First-principles data

Compound; Space group; Theory; Remark; Result
lautite (AsCuS); -; HSE06 + SOC; -; "undoped conductivity over relaxation time (a, 300 K) 1.2e-05 ×10¹⁸ per Ω m s; undoped conductivity over relaxation time (a, 600 K) 0.0097 ×10¹⁸ per Ω m s; undoped conductivity over relaxation time (a, 900 K) 0.13 ×10¹⁸ per Ω m s; undoped conductivity over relaxation time (b, 300 K) 5.7e-05 ×10¹⁸ per Ω m s; undoped conductivity over relaxation time (b, 600 K) 0.045 ×10¹⁸ per Ω m s; undoped conductivity over relaxation time (b, 900 K) 0.58 ×10¹⁸ per Ω m s"
BaIn₂La₂S₇; Pbam; r2SCAN + SOC; -; "undoped conductivity over relaxation time (a, 900 K) 9.4e-05 ×10¹⁸ per Ω m s; undoped conductivity over relaxation time (b, 900 K) 8.9e-05 ×10¹⁸ per Ω m s; undoped conductivity over relaxation time (c, 900 K) 0.00011 ×10¹⁸ per Ω m s"
LuHCl; R-3m; r2SCAN + SOC; The undoped crystal's own electrons and holes change the coefficient by 10 μV/K or more up to 10²⁰ per cm³ at 300 K, up to 10²⁰ at 600 K and up to 10²⁰ at 900 K, and the second set's often at heavier doping and lower temperature too. Those values, of which some even have their sign reversed, hang on the overlap, and on giving electrons and holes the same relaxation time. r2SCAN can close a real gap. HSE06 gives these bands no gap; "undoped conductivity over relaxation time (a, 300 K) 76 ×10¹⁸ per Ω m s; undoped conductivity over relaxation time (a, 600 K) 78 ×10¹⁸ per Ω m s; undoped conductivity over relaxation time (a, 900 K) 80 ×10¹⁸ per Ω m s; undoped conductivity over relaxation time (c, 300 K) 2.9 ×10¹⁸ per Ω m s; undoped conductivity over relaxation time (c, 600 K) 2.2 ×10¹⁸ per Ω m s; undoped conductivity over relaxation time (c, 900 K) 1.8 ×10¹⁸ per Ω m s"
tantalum dioxide; I4₁/a; r2SCAN + SOC; The undoped crystal's own electrons and holes change the coefficient by 10 μV/K or more up to 10¹⁸ per cm³ at 300 K, up to 10²⁰ at 600 K and up to 10²⁰ at 900 K, and the second set's often at heavier doping and lower temperature too. Those values, of which some even have their sign reversed, hang on the gap, and on giving electrons and holes the same relaxation time. r2SCAN usually makes a gap too narrow. HSE06 gives these bands a gap of 1.07 eV; "undoped conductivity over relaxation time (300 K) 0.0026 ×10¹⁸ per Ω m s; undoped conductivity over relaxation time (600 K) 0.30 ×10¹⁸ per Ω m s; undoped conductivity over relaxation time (900 K) 1.8 ×10¹⁸ per Ω m s"
Li3DySb2; P-3m1; hybrid DFT (HSE06); -; "undoped conductivity over relaxation time (300 K) 0.20 ×10¹⁸ per Ω m s; undoped conductivity over relaxation time (600 K) 1.7 ×10¹⁸ per Ω m s; undoped conductivity over relaxation time (900 K) 4.3 ×10¹⁸ per Ω m s"
Bi₂OSe₂; Cmc2₁; HSE06 + SOC; -; "undoped conductivity over relaxation time (600 K) 0.0015 ×10¹⁸ per Ω m s; undoped conductivity over relaxation time (900 K) 0.038 ×10¹⁸ per Ω m s"
PtSSn; Pca2₁; HSE06 + SOC; -; "undoped conductivity over relaxation time (600 K) 0.00038 ×10¹⁸ per Ω m s; undoped conductivity over relaxation time (900 K) 0.022 ×10¹⁸ per Ω m s"
As₄HfNi₃PdZr₂; Pm; r2SCAN + SOC; The undoped crystal's own electrons and holes change the coefficient by 10 μV/K or more up to 10²¹ per cm³ at 300 K, up to 10²¹ at 600 K and up to 10²¹ at 900 K, and the second set's often at heavier doping and lower temperature too. Those values, of which some even have their sign reversed, hang on the overlap, and on giving electrons and holes the same relaxation time. r2SCAN can close a real gap. HSE06 gives these bands no gap; "undoped conductivity over relaxation time (300 K) 22 ×10¹⁸ per Ω m s; undoped conductivity over relaxation time (600 K) 24 ×10¹⁸ per Ω m s; undoped conductivity over relaxation time (900 K) 27 ×10¹⁸ per Ω m s"